Simulation summary

According to r2SCAN with spin–orbit coupling, electron carriers in BiAuSeS (space group R3m) (remark: The undoped crystal's own electrons and holes change the coefficient by 10 μV/K or more up to 10¹⁹ per cm³ at 600 K and up to 10¹⁹ at 900 K, and the second set's often at heavier doping and lower temperature too. Those values hang on the gap, and on giving electrons and holes the same relaxation time. r2SCAN usually makes a gap too narrow. HSE06 gives these bands a gap of 0.71 eV) has a Seebeck coefficient at 300 K and a carrier concentration of 1e+18 cm⁻³ of -342 μV/K, a Seebeck coefficient at 300 K and a carrier concentration of 1e+19 cm⁻³ of -162 μV/K and a Seebeck coefficient at 300 K and a carrier concentration of 1e+20 cm⁻³ of -54 μV/K. At the r2SCAN+rVV10 level, cesium molybdenum selenide (Cs2MoSe4) (space group Pnma) shows a conduction-band effective mass along b of 0.91 mₑ, an a-axis electron effective mass of 1.5 mₑ and an effective electron mass in the c direction of 1.7 mₑ. According to r²SCAN, NiAs-type RhBi has a Rh-site Vzz of -3.96 ×10²¹ V/m², a rhodium electric field gradient (EFG) asymmetry parameter of 0.00, a Bi-site Vzz of 20.3 ×10²¹ V/m², a bismuth electric field gradient (EFG) asymmetry parameter of 0.00, a Bi quadrupolar coupling magnitude of 207 MHz and a Bi NQR frequency ν_NQR (highest line) of 34.6 MHz. According to r²SCAN, Ti6Ge2Si (space group P-62m) has an average Bader volume of Ti of 12.1 Å3, an average Bader volume of Ge of 24.3 Å3 and an average Bader volume of Si of 23.1 Å3. According to r²SCAN, thallium barium cerium fluoride (Tl2BaCeF8) (space group Pmmm) has a ΔE_hull of 25 meV atom⁻¹, a cohesive energy (E_coh) of 4.79 eV per atom, a density ρ of 6.15 g/cm^3 and a DFT+SOC formation energy of -3.327 eV per atom. At the r²SCAN level, the Mn-Co-Zn compound MnCo2Zn2 (space group R-3m) shows a modulus of rigidity of 62.6 GPa, a Young's modulus E of 163 GPa, a Poisson's ratio of 0.30, a density ρ of 8.24 g/cm^3, a hydrostatic bulk modulus of 136 GPa and a universal anisotropy index A^U of 4.9. According to DSH, InBN2 (space group R3m) has a calculated minimum vertical band gap of 2.076 eV. At the r²SCAN level, BaCu2GaAl2 (space group Cmcm) shows a distance between the nearest copper and aluminum atoms of 2.51 Å, a distance between the nearest copper and gallium atoms of 2.61 Å and a distance between the nearest barium and gallium atoms of 3.37 Å.